Computed values

Cu2PuS3 [No. 11]
functional: r2SCAN+rVV10
ωp: 0.67 eV
root-mean-square Fermi velocity: 1.17 ×10⁵ m/s
product of electrical resistivity ρ and carrier mean free path λ: 193 ×10⁻¹⁶ Ω m²
smallest principal plasma frequency: 0.32 eV
largest principal value of ωp: 0.92 eV
ρ × λ (best axis): 124 ×10⁻¹⁶ Ω m²